Computed values

crystal, symmetry, case, functional, remark, result
BaCaO4Sn, Cmcm, -, DFT-PBEsol, doubtful, hole mass (harmonic mean over directions) 1.509 m_e
Li2CuPS4, I-4, -, WC, -, hole mass (harmonic mean over directions) 1.111 m_e; highest zone-centre vibration of the computed cell 508.9 cm⁻¹
Pb3S2Se, Cmcm, -, optB88-vdW, -, hole mass (harmonic mean over directions) 0.124 m_e
BiInS, C2/m, "ultrathin sheet, 3 layers", r²SCAN+D3(BJ), -, hole mass (harmonic mean over directions) 0.187 m_e
OSn, Cmce, -, rev-vdW-DF2, -, hole mass (harmonic mean over directions) 0.882 m_e
BaCaO6RaS, F-43m, -, r²SCAN+D3(BJ), doubtful, hole mass (harmonic mean over directions) 2.316 m_e
CdSSe2Te3Zn5, Pm, on the lattice of MgZn5STe3Se2, DFT-PBEsol, -, hole mass (harmonic mean over directions) 0.221 m_e
GeMgO3, R32, -, DFT-HSE06, doubtful, hole mass (harmonic mean over directions) 2.394 m_e
SeTe2Zn3, P63mc, -, DFT-PBEsol, -, hole mass (harmonic mean over directions) 0.208 m_e; shear modulus (Hill average) 24.29 GPa; Young's modulus (Hill average) 63.31 GPa; elastic constant C11 87.81 GPa; elastic constant C12 39.94 GPa
C4KNaPt2Rb2, Cm, -, DFT-r2SCAN, doubtful, hole mass (harmonic mean over directions) 0.486 m_e
CaZr2SO8, Cmmm, -, DFT-PBEsol, -, hole mass (harmonic mean over directions) 2.855 m_e; shear modulus (Hill average) 91.23 GPa; Young's modulus (Hill average) 236.9 GPa; Poisson's ratio (Hill average) 0.298; longitudinal speed of sound in a polycrystal 8.248 km/s
KGaGeO4, I-4, "-3% uniaxial strain along [110], other dimensions held", DFT-r2SCAN, doubtful, hole mass (harmonic mean over directions) 3.991 m_e
Mg3SSeTe2Zn, Pm, 2 + 2 superlattice, r²SCAN+D4, -, hole mass (harmonic mean over directions) 0.526 m_e
CdPb3S3Se, R3m, -, DFT-r2SCAN, -, hole mass (harmonic mean over directions) 0.326 m_e
Ba2LaSbO6, Fm-3m, -, DFT-HSE06, doubtful, hole mass (harmonic mean over directions) 1.661 m_e
Al3GaSb4, P-43m, -, DFT-PBEsol, -, hole mass (harmonic mean over directions) 0.133 m_e
Al2Ba3O6, I4/mmm, -, TASK, -, hole mass (harmonic mean over directions) 1.165 m_e
Sc2CuAgTe4, Ima2, -, DFT-r2SCAN, -, hole mass (harmonic mean over directions) 0.290 m_e
Cl4GeMn, C2/m, -, rVV10, doubtful, hole mass (harmonic mean over directions) 1.405 m_e
AsBi2Ca4O12P, Cm, -, DFT-PBEsol, doubtful: two programs disagree under PBEsol, hole mass (harmonic mean over directions) 8.023 m_e
AlPRb, C2/m, +1.6% uniaxial strain along [010], DFT-r2SCAN, -, "hole mass (harmonic mean over directions) 0.467 m_e; energy relative to the unstrained cell 1.360 meV/atom; uniaxial stress, positive in tension 1.052 GPa"
Cd2Sn2S3Se, Cm, -, DFT-PBEsol, doubtful, hole mass (harmonic mean over directions) 0.356 m_e
Cd2HgTe5Zn2, I-4m2, -, TASK, -, hole mass (harmonic mean over directions) 0.235 m_e
GeIKO6, P312, -, r²SCAN+D3(BJ), doubtful, hole mass (harmonic mean over directions) 4.789 m_e